* Sn2Te3 (space group P-3m1): RPA@r2SCAN (remark: doubtful: it includes the strain energy of another functional's geometry) formation energy from the elements -0.18 eV atom⁻¹
* Rh3Zn2Sb (space group #164): PBEsol formation energy from the elements -0.44 eV atom⁻¹
* LiRhAl2 (space group #225): r²SCAN formation energy from the elements -0.74 eV atom⁻¹
* NiPdGaF6 (space group C2/c): r2SCAN+U formation energy from the elements -2.17 eV atom⁻¹
* MoInO4 (space group Cmmm): r²SCAN formation energy from the elements -2.00 eV atom⁻¹
* TiMoS3Se (space group #8): r2SCAN+rVV10 formation energy from the elements -1.08 eV atom⁻¹
* Au8InSn2 (space group C2/m): PBEsol formation energy from the elements -0.07 eV atom⁻¹
* Cs4K2BiAs (space group #187): r2SCAN+rVV10 formation energy from the elements -0.49 eV atom⁻¹
* Zr2Pt6B (space group #225): WC (remark: doubtful: it includes the strain energy of another functional's geometry) formation energy from the elements -0.75 eV atom⁻¹
* Cs3Cu20Te13 (space group #202): r²SCAN formation energy from the elements -0.25 eV atom⁻¹
* Sc4Ru3In (space group #123): rMS-RPBEl (remark: doubtful: it includes the strain energy of another functional's geometry) formation energy from the elements -0.50 eV atom⁻¹
* ZrAu (space group Pmma): PBEsol formation energy from the elements -0.56 eV atom⁻¹
* BaLaAu2Zn2 (space group #164): HSE06 formation energy from the elements -0.61 eV atom⁻¹
* CuCr3O8 (space group #12): r2SCAN+U formation energy from the elements -1.67 eV atom⁻¹
* LuRuO4 (space group #14): r²SCAN formation energy from the elements -2.22 eV atom⁻¹
* SnGeSiS6 (space group P1), no spin: r2SCAN+rVV10 formation energy from the elements -0.48 eV atom⁻¹